r2SCAN with HSE06 band edges predicts that Al_Mg in Mg6SnO8 (space group Fm-3m) (growth conditions giving the lowest defect formation energy) (remark: further charges may be stable; The perfect crystal gains by a distortion that a defect or a carrier set off in another calculation, so it is probably unstable at 0 K, and these numbers are for the undistorted form) has a defect formation enthalpy with the Fermi energy at midgap of 0.54 eV.
r2SCAN+rVV10 with HSE06 band edges predicts that V_Zr in ZrSnS3 (space group Pnma) (growth conditions giving the lowest defect formation energy) (remark: further charges may be stable) has a defect formation enthalpy with the Fermi energy at midgap of 2.58 eV.